DFT results

With HSE06, we obtain for orthorhombic In3Ir2RhTiZr2 (Amm2) a unit cell volume (Z = 2) of 323.7 Å³.
With r2SCAN, we obtain for trigonal CsF3K2 (P-3m1) a unit cell volume of 128.2 Å³, a number of atoms in the cell of 6 and a volume per atom of 21.37 Å³.
With r2SCAN+rVV10, we obtain for cubic Ge2In2O7 (Fd-3m) a unit cell volume of 919.6 Å³ and a number of formula units Z of 8.
With r2SCAN+D4, we obtain for monoclinic Cl2N2S3 (P2_1) a unit cell volume (14 atoms) of 297.9 Å³ and a volume per atom of 21.28 Å³.
With r2SCAN+U+rVV10, we obtain for monoclinic Cl4Fe2O (C2/m) a unit cell volume of 285.9 Å³ and a number of atoms in the cell of 14.
Calculations on monoclinic AcK2Na2O4 (C2/m) with r2SCAN yield a unit cell volume of 352.1 Å³ and a number of atoms in the cell of 18.
With PET-OMat-S (machine-learned potential), we obtain for monoclinic IrNi2PtSi4 (Pm) a unit cell volume (Z = 1) of 108.2 Å³.
Calculations on orthorhombic Co3NiSi6V2 (Fmm2) with r2SCAN yield a unit cell volume of 620.2 Å³, a number of formula units Z of 4 and a volume per atom of 12.92 Å³.
With r2SCAN, we obtain for Tl3InO6 (Ia-3) a unit cell volume (Z = 8) of 1154 Å³ and a volume per atom of 14.43 Å³.
With r2SCAN, we obtain for YMgAg (P-62m) a unit cell volume of 211.4 Å³ and a number of formula units Z of 3.
Calculations on monoclinic BeF6Mn (Cc) with r2SCAN+U yield a unit cell volume (Z = 4) of 356.5 Å³ and a volume per atom of 11.14 Å³.
Calculations on rhombohedral AgInSe2 (R3m) with LDA yield a unit cell volume (hexagonal axes, 12 atoms) of 326.3 Å³ and a volume per atom of 27.20 Å³.
With LDA, we obtain for orthorhombic CO5Sb2 (Imm2) a unit cell volume (16 atoms) of 200.3 Å³.
With r2SCAN+SOC, we obtain for tetragonal Cu5SbZr (P4/mmm) a unit cell volume (7 atoms) of 112.8 Å³ and a volume per atom of 16.12 Å³.
With PBE, we obtain for tetragonal AlAs2B (P-4m2) a unit cell volume of 74.15 Å³, a number of formula units Z of 1 and a volume per atom of 18.54 Å³.
Calculations on Mo2BC (Cmcm) with r2SCAN yield a unit cell volume of 165.3 Å³, a number of formula units Z of 4 and a volume per atom of 10.33 Å³.